At the RPBE level, CsAlF4 (space group I-4m2) shows a unit cell volume (Z = 2) of 287.1 Å³.
At the SevenNet-0 (machine-learned potential) level, ScInSiGeO₇ (space group P1, No. 1) shows a unit cell volume of 139.2 Å³ and a number of atoms in the cell of 11.
At the DFT-PBEsol level, ordered HfGe₀.₅Si₀.₅O₄ (space group Pm, No. 6) shows a unit cell volume of 125.7 Å³, a number of atoms in the cell of 12 and a volume per atom of 10.47 Å³.
According to r²SCAN+rVV10, CuSbTe₃ (space group P2₁/m, No. 11) has a unit cell volume of 284.9 Å³, a number of formula units Z of 2 and a volume per atom of 28.49 Å³.
According to rev-vdW-DF2, Sb₇As (space group Fmm2, No. 42) has a unit cell volume of 958.6 Å³, a number of atoms in the cell of 32 and a volume per atom of 29.96 Å³.
According to DFT-PBE, VNiSi (space group F4̄3m, No. 216) has a unit cell volume (Z = 4) of 165.1 Å³.
At the r²SCAN+U level, MnNb₃(PO₄)₆ (space group P1, No. 1) shows a unit cell volume (Z = 1) of 477.4 Å³.
At the PET-OMat-S (machine-learned potential) level, MgZrRhGa (space group F4̄3m, No. 216) shows a unit cell volume (16 atoms) of 277.0 Å³ and a volume per atom of 17.31 Å³.
At the DFT (r2SCAN) level, Sc3Au4C (space group Immm) shows a unit cell volume of 283.5 Å³, a number of atoms in the cell of 16 and a volume per atom of 17.72 Å³.
At the hybrid DFT (HSE06) level, ZrTa2Nb3 (space group P4/mmm) shows a unit cell volume (6 atoms) of 112.7 Å³.
According to DFT (r2SCAN), antiperovskite Co₃PdN has a unit cell volume of 54.44 Å³ and a number of atoms in the cell of 5.
According to DFT (r2SCAN), ZnSnP₁₄ (space group Pnma, No. 62) has a unit cell volume of 1359 Å³ and a number of atoms in the cell of 64.
At the hybrid DFT (HSE06) level, Mo₃GaC₂ (space group P6₃/mmc, No. 194) shows a unit cell volume (Z = 2) of 146.2 Å³.
According to r²SCAN+rVV10, Cs₃SmSb₂ (space group Pccm, No. 49) has a unit cell volume of 609.8 Å³, a number of atoms in the cell of 12 and a volume per atom of 50.82 Å³.
At the DFT (r2SCAN) level, BaSr₄Au₂O₈ (space group I4/mmm, No. 139) shows a unit cell volume (30 atoms) of 468.6 Å³.
At the DFT-PBEsol level, GeSiO₄ (space group I4̄m2, No. 119) shows a unit cell volume of 115.0 Å³ and a number of formula units Z of 2.